At the r²SCAN level, MgZn2-type EuMg2 shows a maximum local spin magnetic moment μ_spin within a sphere of 7.04 Bohr magnetons and an energy difference E_non-AM − EAM between the most stable non-altermagnetic and altermagnetic orders of -16 meV per magnetic atom.

At the r²SCAN level, intermetallic LaCo3Cu2 in #191 shows a maximum local spin magnetic moment μ_spin within a sphere of 1.72 Bohr magnetons.

At the r2SCAN+U level, cesium barium copper fluoride (Cs2BaCu2F7) in #139 shows a maximum local spin magnetic moment μ_spin within a sphere of 0.40 Bohr magnetons.

At the r2SCAN+U level, LiFeF3 in P21/m shows a maximum local spin magnetic moment μ_spin within a sphere of 3.45 Bohr magnetons, an average spin splitting in the highest 1 eV of occupied states of 0.000 eV, a mean spin-splitting energy over the first 1 eV of the unoccupied bands of 0.004 eV and an energy difference E_non-AM − EAM between the most stable non-altermagnetic and altermagnetic orders of 0.0 meV per magnetic atom.